{"formula": "WMoS3Se", "sg": "C2/m", "xc": "rVV10", "volume of the unit cell [Å³]": 463.6, "number of formula units Z": 4}
{"formula": "HfNiH3", "sg": "Cmcm, No. 63", "xc": "DFT (r2SCAN)", "volume of the unit cell [Å³]": 152.6, "number of atoms in the cell": 20, "volume per atom [Å³]": 7.630}
{"formula": "BiScO3", "sg": "R3c, No. 161", "xc": "DFT (LDA)", "volume of the unit cell (hexagonal axes, 30 atoms) [Å³]": 396.5}
{"formula": "In27P26N", "sg": "F-43m, No. 216", "xc": "r2SCAN+rVV10", "volume of the unit cell (216 atoms) [Å³]": 5411, "volume per atom [Å³]": 25.05}
{"formula": "EuPdSn2", "sg": "Cmcm, No. 63", "xc": "DFT (r2SCAN)", "volume of the unit cell (16 atoms) [Å³]": 386.9}
{"formula": "NbNi2Ir", "sg": "Cmcm, No. 63", "xc": "DFT (r2SCAN)", "volume of the unit cell [Å³]": 208.8, "number of atoms in the cell": 16, "volume per atom [Å³]": 13.05}
{"formula": "Tl8WSSe6", "sg": "P3m1, No. 156", "xc": "rVV10", "volume of the unit cell (16 atoms) [Å³]": 497.0}
{"formula": "CuCoSc2O6", "sg": "R3, No. 146", "xc": "r2SCAN+rVV10", "volume of the unit cell (hexagonal axes, Z = 3) [Å³]": 302.7}
{"formula": "Ru4LiGaGe2", "sg": "P4/mmm", "xc": "DFT-PBEsol", "volume of the unit cell [Å³]": 104.2, "number of atoms in the cell": 8}
{"formula": "Ca4P2Te", "sg": "I-42d", "xc": "r2SCAN+rVV10", "volume of the unit cell [Å³]": 713.2, "number of atoms in the cell": 28, "volume per atom [Å³]": 25.47}
{"formula": "Hf2TaV3C4", "sg": "C2, No. 5", "xc": "r2SCAN+D3(BJ)", "volume of the unit cell [Å³]": 246.9, "number of atoms in the cell": 20}
{"formula": "Tl3TcO5", "sg": "R-3, No. 148", "xc": "DFT (r2SCAN)", "volume of the unit cell (hexagonal axes, Z = 6) [Å³]": 1171}
{"formula": "SbTeSe4", "sg": "P2/m", "xc": "DFT (LDA)", "volume of the unit cell [Å³]": 149.6, "number of atoms in the cell": 6}
{"formula": "Hf2Nb2Zn", "sg": "I4/mmm", "xc": "DFT-PBEsol", "volume of the unit cell [Å³]": 182.6, "number of formula units Z": 2}
{"formula": "HfNbSn", "sg": "I4/mmm, No. 139", "xc": "BLYP", "volume of the unit cell [Å³]": 264.7, "number of atoms in the cell": 12}
{"formula": "BaPdTe", "sg": "P63/mmc", "xc": "r2SCAN+rVV10", "volume of the unit cell (6 atoms) [Å³]": 173.0}
{"formula": "CsBaCO3F", "sg": "P-6m2, No. 187", "xc": "SCAN+rVV10", "volume of the unit cell [Å³]": 135.6, "number of atoms in the cell": 7}
{"formula": "TiMoAl4", "sg": "Amm2", "xc": "DFT-PBE", "volume of the unit cell (Z = 2) [Å³]": 187.9}
{"formula": "MgZnO2", "sg": "P3m1, No. 156", "xc": "RPBE", "volume of the unit cell [Å³]": 51.14, "number of formula units Z": 1, "volume per atom [Å³]": 12.79}
{"formula": "zircon-type BNbO4", "xc": "DFT (LDA)", "volume of the unit cell [Å³]": 206.7, "number of formula units Z": 4}
{"formula": "LiVO3", "sg": "P21/c, No. 14", "xc": "DFT (r2SCAN)", "volume of the unit cell (Z = 8) [Å³]": 472.0}
{"formula": "LaNiCuZn", "sg": "R3m, No. 160", "xc": "DFT (LDA)", "volume of the unit cell (hexagonal axes, 12 atoms) [Å³]": 209.9}
{"formula": "ZnIn2GeP4", "sg": "I-42m, No. 121", "xc": "r2SCAN+rVV10", "volume of the unit cell (16 atoms) [Å³]": 360.5}
{"formula": "Rb2NaInSb2", "sg": "Ibam", "xc": "DFT-PBE", "volume of the unit cell [Å³]": 910.1, "number of formula units Z": 4}
{"formula": "Ta3VC3", "sg": "R3m, No. 160", "xc": "r2SCAN+rVV10", "volume of the unit cell (hexagonal axes, Z = 3) [Å³]": 244.4, "volume per atom [Å³]": 11.64}
{"formula": "Cs2NiF4", "sg": "I4/mmm, No. 139", "xc": "DFT (r2SCAN)", "volume of the unit cell (Z = 2) [Å³]": 257.4}
{"formula": "CaNiMoO6", "sg": "P-1, No. 2", "xc": "r2SCAN+U", "volume of the unit cell [Å³]": 224.1, "number of formula units Z": 2}
{"formula": "PtPdAgSb", "sg": "F-43m", "xc": "HISS+SOC", "volume of the unit cell [Å³]": 271.4, "number of formula units Z": 4, "volume per atom [Å³]": 16.96}
{"formula": "In4Si3GeO14", "sg": "R-3m, No. 166", "xc": "SevenNet-0+D3(BJ) (machine-learned potential)", "volume of the unit cell (hexagonal axes) [Å³]": 660.8, "number of formula units Z": 3, "volume per atom [Å³]": 10.01}
{"formula": "Ge2Si", "sg": "I4/mmm, No. 139", "xc": "DFT-PBEsol", "volume of the unit cell [Å³]": 104.2, "number of formula units Z": 2}
{"formula": "GdBO3", "sg": "P21/m, No. 11", "xc": "DFT (r2SCAN)", "volume of the unit cell (Z = 2) [Å³]": 115.4}
{"formula": "Hf3Pd2In3", "sg": "P-62m, No. 189", "xc": "HSE03", "volume of the unit cell (8 atoms) [Å³]": 161.4}